Within PBE+D3, GeSe2 [No. 72] is found to have a cell volume V (12 atoms) of 345.1 Å³.

ErRu3O9 [R-3m] was studied in r2SCAN, where its cell volume V (hexagonal axes) equals 982.0 Å³ and its number of formula units Z equals 6.

Within GFN1-xTB (tight binding), SnSi3 [P-4m2] is found to have a cell volume V of 70.62 Å³ and a number of formula units Z of 1.

BaCuO4 [P-1] was studied in HSE06, where its cell volume V (12 atoms) equals 174.0 Å³.

Within MACE-MPA-0 (machine-learned potential), RuNiCo2 [R3m] is found to have a cell volume V (hexagonal axes, Z = 3) of 142.9 Å³ and a volume per atom of 11.91 Å³.

Within SCAN, InAuSb2 [No. 115] is found to have a cell volume V (Z = 1) of 124.7 Å³.

InGa3As2SbP [No. 6] was studied in SG4, where its cell volume V (8 atoms) equals 197.5 Å³.

Sr3TeO6 [R-3] was studied in r2SCAN, where its cell volume V (hexagonal axes) equals 449.9 Å³, its number of atoms in the cell equals 30 and its volume per atom equals 15.00 Å³.

Within PBE+D3(BJ), SrHgPI [No. 25] is found to have a cell volume V (Z = 1) of 132.2 Å³.

Ba2NbMoO6 [No. 225] was studied in r²SCAN+U, where its cell volume V equals 557.2 Å³ and its number of formula units Z equals 4.

CaTaB4 [No. 191] was studied in r2SCAN, where its cell volume V (6 atoms) equals 62.16 Å³.

ZrSb2O6F2 [No. 164] was studied in vdW-DF3-opt2, where its cell volume V equals 163.7 Å³ and its number of atoms in the cell equals 11.

Al5PAs2Sb2 [No. 8] was studied in PET-MAD-S 1.6 (machine-learned potential), where its cell volume V equals 497.2 Å³ and its number of formula units Z equals 2.

In3GaPAs3 [P3m1] was studied in PET-OMat-S (machine-learned potential), where its cell volume V (8 atoms) equals 219.3 Å³ and its volume per atom equals 27.42 Å³.

Within PBE+D3(BJ), In2AlAs2Sb [No. 156] is found to have a cell volume V (6 atoms) of 172.3 Å³.

Within N12, Cd4MgZnSe5Te [Cm] is found to have a cell volume V of 672.3 Å³ and a number of formula units Z of 2.